According to r²SCAN+U+rVV10, RbTlFe2Cl8 (C2/m) has a convex hull distance ΔE_hull of 26 meV per atom, a ρ_calc of 3.08 g/cc and a formation enthalpy with spin-orbit coupling of -1.266 eV/atom.

According to r²SCAN+rVV10, At3 Fr2 K1 (P-3m1) has a convex hull distance ΔE_hull of 46 meV per atom, a ρ_calc of 5.40 g/cc and a formation enthalpy with spin-orbit coupling of -1.387 eV/atom.